Calculated properties

r2SCAN predicts that a (101)-oriented surface of tetragonal Ta5Si3 (outermost layer Ta, subsurface Si) has a tensile surface stress averaged over directions of 1.1 N/m.
rev-vdW-DF2 gives NaHSe (space group P4/nmm) a formation energy of -0.55 eV/atom. In the lab, NaHSe (II, R-3m) shows a formation enthalpy of -27.8 kcal/mol.
r2SCAN+U+rVV10 gives KCaCrBr6 (space group P-31c) an electron mass (in the ab plane) of 19 m_e and an electron mass (along c) of 35 m_e.
r2SCAN gives Hg3AgSbO6 (space group R-3c) an energy above hull of 16 meV/atom, a cohesive energy of 2.91 eV/atom, a density of 9.08 g/cm³ and a formation energy with spin-orbit coupling of -0.742 eV/atom.
r2SCAN predicts that Al4ZnO7 (space group C2/c) has a rms displacement at 298 K (O, a) of 0.086 Å, a rms displacement at 298 K (O, b) of 0.082 Å and a rms displacement at 298 K (O, c) of 0.082 Å.
r2SCAN predicts that In4Ca3Ge2 (space group P-62m) has a colour CIELAB (L*) of 83, a colour CIELAB (a*) of -1, a colour CIELAB (b*) of 1 and a colour CIELAB (C*) of 1.
r2SCAN predicts that CaRu2Si (space group Pnma) has a volume of 16.5 Å³/atom.
BLYP predicts that AgCa2 (space group I4/mmm) (remark: doubtful: it includes the strain energy of another functional's geometry) has an energy relative to the I4/mcm structure of 23.60 meV/atom.
r2SCAN predicts that ScCoPtIn (space group F-43m) has a magnetic moment of 0.00 μB/atom.
r2SCAN predicts that Cu2LaBaGe2 (space group P-3m1) has a resistivity times mean free path along worst axis of 173 ×10⁻¹⁶ Ω m².
r2SCAN gives Ba2Pd6SnAs (space group R-3m) an interband ε2 (0.5 eV) of 34, an interband ε2 (0.75 eV) of 35, an interband ε2 (1 eV) of 20, an interband ε2 (1.25 eV) of 14, an interband ε2 (1.5 eV) of 16 and an interband ε2 (2 eV) of 15.
r2SCAN+rVV10 predicts that ordered La3AsTe1.5S0.5 (space group C2/m) has an elastic constant (C44) of 70.7 GPa, an elastic constant (C55) of 31.3 GPa, an elastic constant (C66) of 25.0 GPa, an elastic constant (C15) of 21.2 GPa, an elastic constant (C25) of -12.4 GPa and an elastic constant (C35) of -10.0 GPa.
PBEsol gives AuAgNi8La4Sb6 (space group I-42m) a density of states within about 0.4 eV of the Fermi level of 0.574 states/eV per atom.
r2SCAN gives Zn6CuY (space group R-3m) a plasma frequency of 5.41 eV, a rms Fermi velocity of 7.83 ×10⁵ m/s, a resistivity times mean free path of 14.0 ×10⁻¹⁶ Ω m², a lowest plasma frequency of 3.69 eV, a highest plasma frequency of 6.09 eV and a resistivity times mean free path along best axis of 11.6 ×10⁻¹⁶ Ω m².
r2SCAN predicts that CrLaSi2 (space group Cmcm) has a nearest neighbours (Si–Si) of 2.40 Å, a nearest neighbours (Cr–Si) of 2.52 Å and a nearest neighbours (La–Si) of 3.19 Å.
r2SCAN predicts that the (100) surface of InAl3P4 (space group P-43m) (ending in half a plane of InAl over 2 P, from the bulk band edges) has a surface electron affinity of 3.71 eV.